Formula	Space group	Case	Theory	Remark	Result
Cu2SiO3	No. 36	biaxial ε_∥ = -0.8%, (100) plane	HSE06+D3(BJ)	-	lowest zone-centre optic mode frequency (negative when imaginary) 56.26 cm^-1
Pd(111) on Ca-ended CaSnO3(010) (orthorhombic perovskite structure)	-	-	r2SCAN+rVV10	this method failed a lab check: a work of adhesion's change between two substrates	work of separation 1.19 J m⁻²; W_adh (upper limit 2 × metal surface energy) 1.19 J m⁻²; contact angle θ 112 °
F-43m CuCl(100) on Fd-3m C(100)	-	-	r2SCAN+rVV10	-	closest atomic contact across the interface 1.82 Å
CaCuO(AsO4)	No. 19	-	r2SCAN	-	stiffness matrix element C11 212 GPa; stiffness matrix element C12 50.0 GPa; stiffness matrix element C13 37.9 GPa; stiffness matrix element C22 85.7 GPa; stiffness matrix element C23 25.5 GPa; stiffness matrix element C33 95.0 GPa
a-BaCaO2 on GaN	-	-	r2SCAN with hybrid band edges	a learned potential made the glass; this method failed a lab check: barrier for electrons	ΔE_c (insulator relative to the semiconductor) 1.171 eV
AgTe2	No. 205	-	r2SCAN+rVV10	-	shear modulus μ 17 GPa; elastic modulus 47 GPa
Sb2F13	No. 2	(001) surface plane, F-terminated, with F beneath	r2SCAN+rVV10	The work function lies outside the usual range, so it may be wrong	perpendicular relaxation of the outermost fluorine atoms away from the slab's central plane 0.00 Å
1T-Lu2CCl2	No. 164	-	mBEEF	doubtful: it includes the strain energy of another functional's geometry	formation energy from the elements -1.73 eV atom⁻¹
CsCl-type TlI	No. 221	-	r2SCAN + spin-orbit coupling	The undoped crystal's own electrons and holes change the coefficient by 10 μV/K or more up to 10¹⁸ per cm³ at 900 K, and the second set's often at heavier doping and lower temperature too. Those values hang on the gap, and on giving electrons and holes the same relaxation time. r2SCAN usually makes a gap too narrow. HSE06 gives these bands a gap of 1.26 eV	thermoelectric power of the undoped crystal at 600 K with density-of-states scattering -840 uV/K; thermoelectric power of the undoped crystal at 900 K with density-of-states scattering -551 uV/K
NaSr3SbO6	No. 15	-	r2SCAN	-	crystallographic density D_x 5.02 g cm⁻³; energy above the convex hull of competing phases 117 meV/atom; crystal binding energy relative to isolated atoms 4.84 eV atom⁻¹
BiBO3	R3m	-	r2SCAN shifted to the HSE06 gap	-	energy at which direct absorption first reaches 1 per micrometre 4.94 eV; calculated blueshift of the absorption onset from the bandgap 0.47 eV; energy at which direct absorption first reaches 10 per micrometre 5.07 eV; linear absorption coefficient (direct transitions, 589 nm) 0.00 per μm; η_max of an ideal 0.5 μm thick solar cell (direct transitions only) 0.0 %
Rb2YGaCl6	No. 148	-	r2SCAN+rVV10	-	principal EFG component V_zz at the Rb site 2.51 ×10²¹ V/m²; EFG asymmetry (Rb) 0.00; magnitude of the Rb quadrupole coupling constant 8.11 MHz; highest-frequency Rb NQR line 4.05 MHz; principal EFG component V_zz at the Y site 1.01 ×10²¹ V/m²; EFG asymmetry (Y) 0.00
BaZn11	No. 141	-	r2SCAN	-	average Bader charge of Ba 1.14 e; average Bader charge of Zn -0.10 e
K2Mg3SnP4	C222	-	PET-OMat-S (machine-learned potential)	-	formation energy from the elements -0.52 eV atom⁻¹
NaBrF4	No. 140	-	r2SCAN	-	splitting of the top two valence bands 0.00 eV
ZrGaAl2	I4/mmm	-	r2SCAN	-	shear modulus μ 87.3 GPa; elastic modulus 208 GPa; negative ratio of transverse to axial strain 0.19; crystallographic density D_x 5.11 g cm⁻³; bulk modulus under hydrostatic loading 110 GPa; elastic anisotropy (universal index) 0.71